Simulation summary

Within r²SCAN, EuGd2Te4 in P2/m is found to have a volume of the conventional unit cell of 256.4 Å³ and a number of atoms in the cell of 7. SbAs3O6 in Pc was studied in r²SCAN, where its volume of the conventional unit cell equals 352.6 Å³ and its number of formula units Z equals 2. CsSnBiBr₆ in P3̄1m, No. 162 was studied in r²SCAN, where its volume of the conventional unit cell (18 atoms) equals 741.0 Å³ and its volume per atom equals 41.17 Å³. Within GGA-PBEsol, Ta₂Nb₄AsP₅ in Imm2, No. 44 is found to have a volume of the conventional unit cell of 378.7 Å³ and a number of formula units Z of 2. Within SevenNet-l3i5 (machine-learned potential), PtPd₆Au in Fm3̄m, No. 225 is found to have a volume of the conventional unit cell of 503.5 Å³ and a number of atoms in the cell of 32. Within PBE0, α-quartz-type GaAsO₄ in P3₁21, No. 152 is found to have a volume of the conventional unit cell (18 atoms) of 257.2 Å³. Within DFT-LDA, MgSbO₂F in P2₁/m, No. 11 is found to have a volume of the conventional unit cell (10 atoms) of 126.8 Å³. Within GGA-PBEsol, MgHfAu₂ in Fm3̄m, No. 225 is found to have a volume of the conventional unit cell of 289.3 Å³ and a number of formula units Z of 4.